Computed values

Formula	Space group	Method	Electron occupation of the 5d subshell per gold atom	Normalized first moment of the occupied Au 5d projected density of states about EF [eV]	Electron occupation of the 5s subshell per tin atom	Normalized first moment of the occupied Sn 5s projected density of states about EF [eV]	Electron occupation of the 5p subshell per tin atom	Electron occupation of the 5s subshell per tellurium atom
Au₂SnTe₃	No. 44	r²SCAN+rVV10	9.7	-4.30	1.5	-8.14	2.2	1.8